Computed values

We ran r²SCAN on NpU₃Tl₂O₁₂ (R-3m, No. 166) and found that its effective mass of conduction electrons within the a–b plane is 14 m₀ and its electron effective mass along c is 26 m₀.
When a film of Ta₂C(01-11) [P-3m1] on Si₃Ge(112) [P-4m2] [diamond structure (110)] is calculated with r2SCAN+rVV10 (remark: this method failed a lab check: work of separation), the ideal work of separation is 2.76 J m⁻².